Computed values

Compound, Space group, Functional, Remark, Result
Cu2ZnGeS3Te, P1, PBEsol, -, cell volume 322.9 Å³; number of formula units Z 2
RbPtAs, Cmcm, r2SCAN, -, cell volume V (12 atoms) 290.0 Å³; volume per atom 24.17 Å³
Y2SiS, C2/m, r2SCAN, -, unit cell volume (Z = 2) 185.3 Å³; volume per atom 23.17 Å³
Zr3Mn3C, Fd-3m, r2SCAN, -, conventional cell volume 1865 Å³; number of formula units Z 16
Cu2AuGaSe4, I-42m, r2SCAN, -, cell volume V 355.4 Å³; number of atoms in the cell 16
21R-SiC, -, PBE, -, "unit cell volume (hexagonal axes, Z = 21) 447.8 Å³"
RuCo2NiSi2, P3m1, HSE06, doubtful, volume of the conventional unit cell (6 atoms) 68.63 Å³; volume per atom 11.44 Å³
BaPt2In, R-3m, HSE06, -, "unit cell volume (hexagonal axes, 12 atoms) 311.9 Å³"
CoOBr, Pmmn, rVV10, -, conventional cell volume 95.50 Å³; number of formula units Z 2
PdPt2NiSi4, Pm, r2SCAN, -, cell volume V (8 atoms) 114.0 Å³; volume per atom 14.25 Å³
Nb3Ga2, P4/mbm, PBEsol, -, unit cell volume (Z = 2) 164.4 Å³; volume per atom 16.44 Å³
PbCd4Te2Se3, Cm, HSE06, -, unit-cell volume (20 atoms) 660.5 Å³; volume per atom 33.03 Å³
MgNi4S8, R-3m, PET-OMat-S (machine-learned potential), -, unit cell volume (hexagonal axes) 698.8 Å³; number of atoms in the cell 39
rock-salt NaI, -, PW91, -, cell volume V (Z = 4) 277.8 Å³
tetragonal BaO2, -, revPBE+D3, -, volume of the conventional unit cell (Z = 2) 100.6 Å³; volume per atom 16.77 Å³
LiTi2S4, C2/m, r2SCAN, -, unit cell volume 252.3 Å³; number of formula units Z 2
TaS2, R-3m, LDA, -, cell volume (hexagonal axes) 166.6 Å³; number of formula units Z 3
V2Ir5Mn, Amm2, PET-OMat-S (machine-learned potential), -, unit cell volume (Z = 2) 218.7 Å³; volume per atom 13.67 Å³
Ge, P4_2/mnm, r2SCAN, -, cell volume V (12 atoms) 311.6 Å³; volume per atom 25.97 Å³
Ba2VSeS4, C2/m, r2SCAN+rVV10, -, cell volume V (32 atoms) 870.7 Å³
AgHg2GaSe2S2, Cm, PBEsol, -, cell volume (Z = 2) 395.0 Å³; volume per atom 24.69 Å³
Hg4Cd3Se2Te5, R3m, PBE0+SOC, -, volume of the unit cell (hexagonal axes) 1397 Å³; number of atoms in the cell 42; volume per atom 33.26 Å³
α-Ti3SiC2, -, r2SCAN, -, cell volume V (12 atoms) 144.0 Å³
Co3Au, Pm-3m, r2SCAN, -, unit-cell volume (Z = 1) 50.69 Å³
MnNi2Pt3, Cmmm, r2SCAN, -, unit cell volume (12 atoms) 163.4 Å³
KLi2Sb, Fm-3m, r2SCAN, -, unit cell volume 372.7 Å³; number of atoms in the cell 16
alpha-Zr, P63/mmc, PBEsol, -, volume of the unit cell (2 atoms) 44.96 Å³
A15 Mo3Si, Pm-3n, PBE, -, cell volume (8 atoms) 118.1 Å³; volume per atom 14.76 Å³
ScMgGa2, P4/mmm, r2SCAN, -, unit cell volume 71.80 Å³; number of atoms in the cell 4
Y2TeSe, P6_3/mmc, PBEsol, -, cell volume V (8 atoms) 203.4 Å³
Ir2Ni, I4/mmm, vdW-DF-cx, -, conventional cell volume 78.00 Å³; number of atoms in the cell 6
MoP, P-6m2, PBEsol, -, cell volume V (2 atoms) 28.33 Å³